When TiLa2BaO5 [Immm, orthorhombic] is calculated with r²SCAN+U, the mean Bader charge on barium atoms is 1.26 e, the mean Bader charge on lanthanum atoms is 1.90 e, the mean Bader charge on titanium atoms is 2.03 e and the mean Bader charge on oxygen atoms is -1.42 e.

When La4GeSb2Se [P2/m, monoclinic] is calculated with r²SCAN+rVV10, the mean Bader charge on lanthanum atoms is 1.58 e, the mean Bader charge on germanium atoms is -1.78 e, the mean Bader charge on antimony atoms is -1.58 e and the mean Bader charge on selenium atoms is -1.39 e.

When Sc2SbTe [R3m, rhombohedral] is calculated with r²SCAN+rVV10, the mean Bader charge on scandium atoms is 1.54 e, the mean Bader charge on antimony atoms is -1.72 e and the mean Bader charge on tellurium atoms is -1.37 e.

We ran r²SCAN+U on V4O5F7 [P1] and found that its mean Bader charge on vanadium atoms is 2.34 e, its mean Bader charge on oxygen atoms is -0.88 e and its mean Bader charge on fluorine atoms is -0.70 e.

We ran r2SCAN on Nb2V5Mo4 [P-1] and found that its mean Bader charge on niobium atoms is 0.09 e, its mean Bader charge on vanadium atoms is 0.35 e and its mean Bader charge on molybdenum atoms is -0.49 e.

We ran r2SCAN on AuPt8Fe2 [C2/m, monoclinic] and found that its mean Bader charge on iron atoms is 1.00 e, its mean Bader charge on platinum atoms is -0.25 e and its mean Bader charge on gold atoms is -0.01 e.

We ran r²SCAN+U on MgMn5TiP6O24 [P1, triclinic] and found that its mean Bader charge on magnesium atoms is 1.75 e, its mean Bader charge on manganese atoms is 1.76 e, its mean Bader charge on titanium atoms is 2.48 e, its mean Bader charge on phosphorus atoms is 3.89 e and its mean Bader charge on oxygen atoms is -1.52 e.

We ran r2SCAN on CuSr2S3 [Immm, orthorhombic] and found that its mean Bader charge on strontium atoms is 1.54 e, its mean Bader charge on copper atoms is 0.60 e and its mean Bader charge on sulfur atoms is -1.22 e.

We ran r²SCAN+rVV10 on C10H18N8S2 [C2/c, monoclinic] and found that its mean Bader charge on carbon atoms is 0.22 e, its mean Bader charge on hydrogen atoms is 0.05 e, its mean Bader charge on nitrogen atoms is -0.45 e and its mean Bader charge on sulfur atoms is 0.22 e.

When Cr4Mn3AcO12 [Im-3, cubic] is calculated with r²SCAN+U, the mean Bader charge on manganese atoms is 1.81 e, the mean Bader charge on chromium atoms is 1.88 e, the mean Bader charge on actinium atoms is 2.26 e and the mean Bader charge on oxygen atoms is -1.27 e.

We ran r2SCAN on Zn6IrSr2 [P-3m1, trigonal] and found that its mean Bader charge on strontium atoms is 1.33 e, its mean Bader charge on iridium atoms is -1.43 e and its mean Bader charge on zinc atoms is -0.20 e.

We ran r²SCAN+U on NpGaIn2Cl6 [R3, rhombohedral] and found that its mean Bader charge on indium atoms is 0.81 e, its mean Bader charge on gallium atoms is 0.77 e, its mean Bader charge on neptunium atoms is 2.10 e and its mean Bader charge on chlorine atoms is -0.75 e.

When Cu5Pd6Cr [Cmmm, orthorhombic] is calculated with r2SCAN, the mean Bader charge on chromium atoms is 1.02 e, the mean Bader charge on palladium atoms is -0.36 e and the mean Bader charge on copper atoms is 0.22 e.

We ran r2SCAN on SnScBa2O6 [Fm-3m, cubic] and found that its mean Bader charge on barium atoms is 1.59 e, its mean Bader charge on scandium atoms is 2.10 e, its mean Bader charge on tin atoms is 2.55 e and its mean Bader charge on oxygen atoms is -1.30 e.

When NaAg2CrBr6 [R3] is calculated with r²SCAN+U+rVV10, the mean Bader charge on sodium atoms is 0.87 e, the mean Bader charge on silver atoms is 0.53 e, the mean Bader charge on chromium atoms is 1.50 e and the mean Bader charge on bromine atoms is -0.57 e.

We ran r2SCAN on LuBaHO2 [P3_221, trigonal] and found that its mean Bader charge on barium atoms is 1.53 e, its mean Bader charge on lutetium atoms is 2.07 e, its mean Bader charge on oxygen atoms is -1.44 e and its mean Bader charge on hydrogen atoms is -0.71 e.

When AuSi [C2/m] is calculated with r2SCAN, the mean Bader charge on gold atoms is -0.71 e and the mean Bader charge on silicon atoms is 0.71 e.

When VCr4Te8 [P-3m1, trigonal] is calculated with r²SCAN+rVV10, the mean Bader charge on chromium atoms is 0.96 e, the mean Bader charge on vanadium atoms is 1.13 e and the mean Bader charge on tellurium atoms is -0.62 e.

We ran r2SCAN on SnPd8P2 [C2/m, monoclinic] and found that its mean Bader charge on palladium atoms is -0.11 e, its mean Bader charge on tin atoms is 0.76 e and its mean Bader charge on phosphorus atoms is 0.06 e.

When C14H14N8S4 [P2_1/c, monoclinic] is calculated with r²SCAN+rVV10, the mean Bader charge on carbon atoms is 0.32 e, the mean Bader charge on hydrogen atoms is 0.26 e, the mean Bader charge on nitrogen atoms is -1.08 e and the mean Bader charge on sulfur atoms is 0.12 e.

We ran r2SCAN on BaCaAu2 [P63/mmc] and found that its mean Bader charge on barium atoms is 1.21 e, its mean Bader charge on calcium atoms is 1.28 e and its mean Bader charge on gold atoms is -1.24 e.

We ran r²SCAN+U on Ba2NiOsO6 [P-3m1] and found that its mean Bader charge on barium atoms is 1.62 e, its mean Bader charge on nickel atoms is 1.36 e, its mean Bader charge on osmium atoms is 2.47 e and its mean Bader charge on oxygen atoms is -1.18 e.

When LiGaS2O8 [C2/m, monoclinic] is calculated with r2SCAN, the mean Bader charge on lithium atoms is 0.93 e, the mean Bader charge on gallium atoms is 2.14 e, the mean Bader charge on sulfur atoms is 4.11 e and the mean Bader charge on oxygen atoms is -1.41 e.

We ran r²SCAN+rVV10 on BiSn3Se6 [P21/m] and found that its mean Bader charge on bismuth atoms is 1.12 e, its mean Bader charge on tin atoms is 1.12 e and its mean Bader charge on selenium atoms is -0.75 e.